{"formula": "MnNi12In3", "sg": "P4/mmm", "xc": "r2SCAN meta-GGA", "main component Vzz of the EFG tensor at Mn [×10²¹ V/m²]": -0.01}
{"formula": "C14H15BrN2O", "sg": "P21", "xc": "r2SCAN+rVV10", "single-crystal elastic constant C11 [GPa]": 14.8, "single-crystal elastic constant C12 [GPa]": 4.6, "single-crystal elastic constant C13 [GPa]": 6.5, "single-crystal elastic constant C22 [GPa]": 21.3, "single-crystal elastic constant C23 [GPa]": 8.5, "single-crystal elastic constant C33 [GPa]": 20.6}